First-principles data

Formula  Space group  Functional  Remark  Result
tetragonal Hg₂GeSiAs₄  #82  DFT (r2SCAN)  -  conventional cell volume 395.7 Å³; number of formula units Z 2; volume per atom 24.73 Å³
tetragonal Hf₃TcCl₂  #99  rev-vdW-DF2  -  unit cell volume 119.5 Å³; number of formula units Z 1
rhombohedral InGaP₂  #160  DFT (PBEsol)  -  unit cell volume (hexagonal axes, 48 atoms) 1090 Å³; volume per atom 22.70 Å³
Sr2AuO2Br  R-3m  SevenNet-l3i5 (machine-learned potential)  -  volume of the unit cell (hexagonal axes, 18 atoms) 426.9 Å³
tetragonal Sc₅Sb₄S  #139  PET-OMAD-S (machine-learned potential)  -  cell volume V 460.4 Å³; number of atoms in the cell 20
Rb2Hg7  P-3m1  MACE-MPA-0 (machine-learned potential)  -  unit cell volume (9 atoms) 309.6 Å³; volume per atom 34.40 Å³
AlSbO4  P-421m  DFT (r2SCAN)  -  unit cell volume (Z = 2) 122.6 Å³
tetragonal LaAc₂Bi₃Te₂  #139  DFT (r2SCAN)  -  volume of the unit cell (16 atoms) 584.6 Å³; volume per atom 36.54 Å³
hexagonal Ti₅BSb₃  #193  DFT (r2SCAN)  -  cell volume 302.2 Å³; number of atoms in the cell 18
trigonal TiPbC₂  #156  r²SCAN+rVV10  -  cell volume (Z = 4) 271.5 Å³
tetragonal potassium periodate  #88  r²SCAN0  -  volume of the unit cell (Z = 4) 404.4 Å³
monoclinic K₃BP₂  #15  DFT (r2SCAN)  -  cell volume 695.5 Å³; number of formula units Z 4
rhombohedral LiTiV₂F₁₅  #161  r²SCAN+U+rVV10  -  volume of the unit cell (hexagonal axes, Z = 6) 1345 Å³
hexagonal La₂ZnCd₃  #187  DFT (r2SCAN)  -  unit cell volume 154.8 Å³; number of formula units Z 1
tetragonal WFe₂Ni  #139  AM05  -  conventional cell volume (8 atoms) 92.10 Å³
α-tantalum  -  RPBE  -  conventional cell volume (2 atoms) 37.19 Å³
hexagonal MgZrAg  #194  TM  -  conventional cell volume 116.0 Å³; number of atoms in the cell 6
orthorhombic VFe₂Pd₆  #69  DFT (PBEsol)  doubtful  volume of the unit cell (36 atoms) 493.4 Å³; volume per atom 13.71 Å³
cubic SnTiO₄  #216  rigid-ion Morse (force field)  -  unit cell volume (24 atoms) 624.5 Å³; volume per atom 26.02 Å³
tetragonal Rh₃TlAl₂  #123  DFT (PBEsol)  -  unit cell volume 87.42 Å³; number of formula units Z 1; volume per atom 14.57 Å³
rhombohedral Cd₅S₄Te  #160  SevenNet-0 (machine-learned potential)  -  volume of the unit cell (hexagonal axes) 841.1 Å³; number of atoms in the cell 30; volume per atom 28.04 Å³
tetragonal Ti₂Ni₂In  #136  DFT (PBEsol)  -  unit cell volume (20 atoms) 289.1 Å³
thortveitite-type zinc pyrovanadate  -  DFT (PBE)  -  unit-cell volume 287.1 Å³; number of atoms in the cell 22; volume per atom 13.05 Å³
rock-salt nickel oxide  -  DFT (PBE)  not the ground state; doubtful  cell volume (Z = 4) 74.74 Å³